At the r2SCAN+rVV10 level, Fm3̄m CeO₂(111) covered by P6₃/mmc BN(0001) shows a work of separation of 0.38 J/m², a shortest distance across of 1.55 Å and an interface dipole of 0.74 eV.
At the r2SCAN+rVV10 level, BiIn₂LaTe₄ (space group P2/m) shows a bulk modulus of 31 GPa.
At the r2SCAN level, HfTi2Ni2Pd2As4 (space group Pm) shows a mean Bader charge (Hf) of 1.74 e, a mean Bader charge (Ti) of 1.44 e, a mean Bader charge (Ni) of -0.14 e, a mean Bader charge (Pd) of -0.51 e and a mean Bader charge (As) of -0.83 e.
According to r2SCAN, AgSnZr (space group Pnma) has a resistivity times mean free path along worst axis of 45.6 ×10⁻¹⁶ Ω m².
At the PBEsol + spin-orbit coupling level, Ir₈Ni (space group I4/mmm) shows a superconducting gap of 0.10 meV, a London penetration depth of 45 nm, a coherence length of 510 nm, a Sommerfeld coefficient with phonon enhancement of 34 mJ/(K² mol of formula units), a states of both spins at Fermi level of 1.10 per eV per atom and a plasma energy of 5.3 eV.
According to r2SCAN+rVV10, C₁₇H₁₃N₃OS (space group P2₁/m) has an energy above hull of 250 meV/atom, a cohesive energy of 5.20 eV/atom and a density of 1.46 g/cm³.
At the PBEsol level, Ag₄BaCd (041) (space group Cmmm) shows a surface energy of 0.76 J/m².
At the r2SCAN level, Ca3In2P4 (space group Pnnm) shows an energy above hull of 0.0 meV/atom, a cohesive energy of 3.75 eV/atom and a density of 3.64 g/cm³.